First-principles data

| compound | space group | method | result |
|---|---|---|---|
| Hf$_3$MoN$_6$ | Ibca | DFT (r2SCAN) | unit cell volume 976.8 Å³; number of formula units Z 8 |
| Ru$_2$RhPt | P4mm | PET-MAD-S 1.6 (machine-learned potential) | unit cell volume (4 atoms) 55.96 Å³; volume per atom 13.99 Å³ |